DFT results

Sr<sub>4</sub>CaTe<sub>5</sub>(110) surface (I4/mmm), top layer Sr<sub>4</sub>CaTe<sub>5</sub>, then Sr<sub>4</sub>CaTe<sub>5</sub>, from the bulk band edges
functional: HSE06
surface electron affinity: 2.5 eV